Compound & Space group & System & Functional & Remark & Result \\
\hline
Cu6MgOF11 & #1 & - & r2SCAN+U & - & local magnetic moment on O 0.14 μ_B \\
CaCoF4(001) & #88 & d_slab = 8.2 Å & PBEsol+DMFT & - & maximum dynamically screened moment of a d shell in the paramagnetic state 2.935 μ_B; max. d-shell μ_inst 2.947 μ_B \\
Pb2AlBiO6 & #87 & - & MS2 & doubtful: it includes the strain energy of another functional's geometry & formation energy -1.6 eV atom⁻¹ \\
ScCsSe2O8 & #164 & - & DFT-r2SCAN & - & theoretical density 3.404 g/cm^3; mean distance to the closest neighbouring atom 1.814 angstrom; unit cell dimension a 5.543 angstrom; unit-cell parameter c 8.502 angstrom; average nearest-neighbor distance at the 12-coordinate Cs site 3.355 angstrom \\
AuGeAs & #5 & substitutional selenium on the arsenic site, at the allowed chemical potentials that minimize its formation energy & r2SCAN with HSE06 band edges & - & ΔE_f(q = +1) with the Fermi energy at the VBM 0.13 eV; ΔE_f(q = 0) with the Fermi energy at the VBM 0.58 eV; ΔE_f(q = -1) with the Fermi energy at the VBM 1.52 eV \\
Tl4InI5 & - & (010) film, about 10 Å thick, with Na for the outermost In & HISS & - & calculated bandgap energy 2.7 eV \\
Rh2NbIn & #123 & - & DFT-r2SCAN & - & N(E_F) 0.58 per eV per atom \\
La5Si2Te2 & #64 & - & r2SCAN+rVV10 & - & Bader partial charge averaged over La sites 1.23 e; Bader partial charge averaged over Si sites -1.66 e; Bader partial charge averaged over Te sites -1.41 e \\
BaRhIr2Ga4 & #166 & - & DFT-r2SCAN & - & average volume per atom 19 Å3/atom \\
Cd2TeS & #122 & - & r2SCAN+rVV10 & - & density of states effective mass for electrons 0.12 m0; effective conduction band density of states (300 K) 1e+18 per cm³; E_CB2 − E_CB1 1.82 eV; valence-band hole effective mass 0.70 m0; DOS effective mass m*_DOS (holes) 0.77 m0; 300 K effective density of valence-band states N_V 1.7e+19 per cm³ \\
SrAg4Cd & #187 & - & DFT-r2SCAN & - & theoretical density 7.85 g/cm^3; ΔE vs. competing phases 9 meV per atom; crystal binding energy relative to isolated atoms 2.58 eV atom⁻¹; density of states at the Fermi level 0.41 per eV per atom \\
CaMg2Zn3 & P63/mmc & - & DFT-r2SCAN & - & calculated bandgap energy 0.0 eV \\
AcAu3Si & #107 & - & DFT-r2SCAN & - & C_abs/V of a small sphere in water (400–700 nm) 28 μm²/μm³; C_abs/V of a small sphere in water (700–1350 nm) 3.5 μm²/μm³ \\
Pa-3 PtAs2(100)/Amm2 KNbO3(010) heterostructure & - & - & r2SCAN+rVV10 with HSE06 band edges & - & hole barrier from PtAs2 into KNbO3 2.77 eV \\
HfRh6Ge3P & #187 & - & DFT-r2SCAN & metallic, and in good metals electrons carry most of the heat & B/G 2.75; longitudinal wave velocity 5.49 km s⁻¹; transverse acoustic velocity 2.72 km s⁻¹; mean sound velocity v_m 3.05 km s⁻¹; Debye temperature 371 K; minimum lattice thermal conductivity κ_min 1.0 W/(m·K) \\
Pt2InAl & #194 & - & DFT-r2SCAN & - & plasma frequency 5.79 eV; v_F,rms 9.27 ×10⁵ m/s; ρ_0λ product 14.4 ×10⁻¹⁶ Ω m²; lowest free-carrier plasma energy 4.88 eV; largest principal value of ω_p 6.20 eV; ρλ product along the best axis 12.9 ×10⁻¹⁶ Ω m² \\